Calculated properties

Compound & Symmetry & System & Method & Result \\
\hline
Cu3PTe4 & P-43m & - & HISS & wavenumber of the lowest-lying optical phonon at the Brillouin zone centre (negative if imaginary) 57.60 cm^-1 \\
CaC2-type YC2 & - & - & N12 & wavenumber of the lowest-lying optical phonon at the Brillouin zone centre (negative if imaginary) 333.8 cm^-1 \\
monoclinic Cs2NaRhI4Br2 & C2/m, #12 & - & r2SCAN+D3(BJ) & wavenumber of the lowest-lying optical phonon at the Brillouin zone centre (negative if imaginary) 25.49 cm^-1; average high-frequency dielectric constant 3.921; zero-frequency electronic refractive index (directional average) 1.980 \\
tetragonal In2GaAsBi2 & I-4m2, #119 & - & HSE & wavenumber of the lowest-lying optical phonon at the Brillouin zone centre (negative if imaginary) 32.69 cm^-1 \\
cubic BNbO4 & F-43m, #216 & - & AM05 & wavenumber of the lowest-lying optical phonon at the Brillouin zone centre (negative if imaginary) 50.56 cm^-1; average high-frequency dielectric constant 2.818; zero-frequency electronic refractive index (directional average) 1.679; double refraction (ne − no) 0.000 \\
rhombohedral Bi3AsSe3Te3 & R3m, #160 & - & r2SCAN+D3(BJ) & wavenumber of the lowest-lying optical phonon at the Brillouin zone centre (negative if imaginary) 14.57 cm^-1 \\
monoclinic Cs3KRb2Au3Br3 & Cm, #8 & - & PET-MAD-S 1.6 (machine-learned potential) & wavenumber of the lowest-lying optical phonon at the Brillouin zone centre (negative if imaginary) 30.38 cm^-1 \\
ScAg3As2O8 & C2/m & at 8 GPa & r²SCAN & wavenumber of the lowest-lying optical phonon at the Brillouin zone centre (negative if imaginary) -63.06 cm^-1 \\
cubic Ba6HfO8 & Fm-3m, #225 & - & r²SCAN & wavenumber of the lowest-lying optical phonon at the Brillouin zone centre (negative if imaginary) 25.04 cm^-1; lattice thermal conductivity (κxx + κyy + κzz)/3 at 300 K 1.982 W/m-K; isotropic average of the lattice thermal conductivity tensor at 300 K in the absence of isotopic disorder 1.984 W/m-K \\
rhombohedral Ba2AuO2I & R-3m, #166 & - & MACE-MPA-0 (machine-learned potential) & wavenumber of the lowest-lying optical phonon at the Brillouin zone centre (negative if imaginary) 36.04 cm^-1 \\
cubic Ni2P & Fm-3m, #225 & - & r²SCAN & wavenumber of the lowest-lying optical phonon at the Brillouin zone centre (negative if imaginary) 233.8 cm^-1; e-ph coupling constant 0.389; electron mean free path at 300 K 7.802 nm \\
half-Heusler ScPtSb & F-43m, #216 & biaxial ε∥ = -1%, (110) plane & GGA-PBEsol & wavenumber of the lowest-lying optical phonon at the Brillouin zone centre (negative if imaginary) 158.6 cm^-1; lattice thermal conductivity (κxx + κyy + κzz)/3 at 300 K 14.15 W/m-K; isotropic average of the lattice thermal conductivity tensor at 300 K in the absence of isotopic disorder 14.25 W/m-K \\
tetragonal Ba2TlSbO6 & I4/m, #87 & - & HSE & wavenumber of the lowest-lying optical phonon at the Brillouin zone centre (negative if imaginary) 29.02 cm^-1 \\
SrSnHgO2Cl2 & Cm & - & MACE-MPA-0 (machine-learned potential) & wavenumber of the lowest-lying optical phonon at the Brillouin zone centre (negative if imaginary) 58.25 cm^-1 \\
orthorhombic Ag3Al5 & Fmm2, #42 & - & EAM (force field) & wavenumber of the lowest-lying optical phonon at the Brillouin zone centre (negative if imaginary) 78.90 cm^-1 \\
trigonal Pt2ZnGa2 & P-3m1, #164 & - & GGA-PBEsol & wavenumber of the lowest-lying optical phonon at the Brillouin zone centre (negative if imaginary) 85.90 cm^-1; phonon-limited basal-plane resistivity at 300 K 9.620 μΩ·cm; c-axis electron-phonon resistivity at 300 K 13.71 μΩ·cm; e-ph coupling constant 0.380; electron mean free path at 300 K 11.11 nm \\